Formula, Symmetry, System, Theory, Result, experiment
NiNbO4, "P2/c, #13", -, r2SCAN+U, minimum nickel–oxygen bond distance d_min 1.88 angstrom; minimum niobium–oxygen bond distance d_min 1.90 angstrom, -
MgPt6Cu, "Fm-3m, #225", -, r2SCAN, bulk modulus B_0 224 GPa, -
C10H7Br2NO2, "P-1, #2", -, r2SCAN+rVV10, K/μ 2.19; longitudinal elastic wave velocity (v_l) 3.09 km/s; transverse wave speed c_T 1.65 km/s; mean sound velocity v_m 1.84 km/s; Debye temperature 243 K; minimum lattice thermal conductivity κ_min 0.70 W/(m·K), -
ThMn4C4, "I4/m, #87", -, r2SCAN, magnetic moment 1.10 μ_B/atom, -
wurtzite cadmium monosulfide, "P6_3mc, #186", "uniaxial strain ∥ [1-100]: -1.5%, transverse dimensions constant", HSE06, calculated minimum direct band gap 1.983 eV, "unstrained CdS (greenockite, P63mc): band gap = 2.4 eV"
PtSnSe, "Pca2_1, #29", free carriers (electrons), HSE06 with spin–orbit coupling, (S²σ/τ)_max at T = 300 K 8.5 ×10¹⁰ W/(m K² s); (S²σ/τ)_max at T = 600 K 27 ×10¹⁰ W/(m K² s); (S²σ/τ)_max at T = 900 K 53 ×10¹⁰ W/(m K² s), -
hexagonal LaSeF (0001)/hexagonal GaS (0001) heterojunction, -, -, r2SCAN+rVV10 with HSE06 band edges, valence band lineup (LaSeF measured from GaS) 1.54 eV; conduction band lineup (LaSeF measured from GaS) 1.71 eV, -
SrZn(SO3)2, "P2_1/c, #14", -, r2SCAN, average volume per atom 15.6 Å3/atom, -